First-principles data

We ran r²SCAN on LaRuPdSi2 [I-4m2] and found that its spectral width of the indefinite-permittivity range is 0.00 eV and its mean ε2 over 800–2500 nm (interband only, no Drude term) is 29.

We ran HSE on ordered Sn0.75Si0.25O2 [P-4m2, tetragonal] (remark: doubtful: the cell and its end members may not have kept one structure) and found that its mixing energy relative to SiO2 and SnO2 in the Fd-3m structure is 25.29 meV atom⁻¹.

We ran r2SCAN+rVV10 on NaTl2MgBr5 [Cmc21] and found that its mean atoms-in-molecules (AIM) basin volume for Na is 10.0 Å^3, its mean atoms-in-molecules (AIM) basin volume for Tl is 31.8 Å^3, its mean atoms-in-molecules (AIM) basin volume for Mg is 6.2 Å^3 and its mean atoms-in-molecules (AIM) basin volume for Br is 38.7 Å^3.

We ran r²SCAN on the (10-10) surface of Ba3CrN3 [P63/m] (ending in Ba over N) and found that its perpendicular relaxation of the outermost barium atoms away from the slab's central plane is -0.04 Å.

We ran G₀W₀@r2SCAN on Be2(BO3)F [R32] and found that its theoretical direct QP gap (G₀W₀+SOC) is 10.13 eV and its theoretical minimum direct gap minus fundamental gap from G0W0 with spin-orbit coupling is 0.03 eV.

When FrRbSe2 [P-62m] is calculated with r2SCAN+rVV10, the Rb 4p electron count per atom (filled states) is 6.0, the centre of gravity of the occupied Rb 4p states with respect to the top of the valence band is -11.03 eV, the Se 4p electron count per atom (filled states) is 4.8 and the centre of gravity of the occupied Se 4p states with respect to the top of the valence band is -1.64 eV.

We ran r²SCAN on RbYbO2 [R-3m] and found that its effective hole mass parallel to the ab plane is 1.8 m₀ and its hole effective mass along c is 46 m₀.

We ran r²SCAN on Tm/ZnTe (001) and found that its interface energy is -1.71 J/m^2.